Computed values

Ca2Pd2CoNiP4 (space group C222); BEEF-vdW (remark: another spin order may be lower); magnetic moment: 1.18 μB/formula unit
monoclinic AgMgGaTe₃ (space group #8); HSE06+D3; magnetic moment: 0.00 μB/formula unit
trigonal Mg₃BiSb (space group #156); HSE06+D3; magnetic moment: 0.00 μB/formula unit
AlReO5 (space group Cc); DFT (r2SCAN); magnetic moment: 0.00 μB/formula unit
tetragonal ErAgOS (space group #119); DFT (PBE) (remark: another spin order may be lower); magnetic moment: 2.86 μB/formula unit
Li2MnV3O8 (space group R3m); DFT (r2SCAN) (remark: another spin order may be lower); magnetic moment: 8.00 μB/formula unit
Ba7I2F12 (space group P-6); DFT (r2SCAN); magnetic moment: 0.00 μB/formula unit
Co2B (space group I4/mcm); DFT (PBEsol); magnetic moment: 1.80 μB/formula unit